{"formula": "CsHoCdTe3", "sg": "Cmcm", "xc": "r2SCAN+rVV10", "Vzz at the Cs nucleus [×10²¹ V/m²]": 3.37, "EFG asymmetry parameter η at the Cs site": 0.22, "Cs quadrupolar coupling constant CQ (absolute value) [MHz]": 0.279, "Cs NQR frequency ν_NQR (highest line) [MHz]": 0.060, "Vzz at the Cd nucleus [×10²¹ V/m²]": -5.02, "EFG asymmetry parameter η at the Cd site": 0.43}